Computed values

RhAg8 in I4/mmm / DFT-r2SCAN / formation energy from the elements 0.1 eV per atom
Ra2SnTe2S2 in P2_1/m / r2SCAN+rVV10 / formation energy from the elements -1.5 eV per atom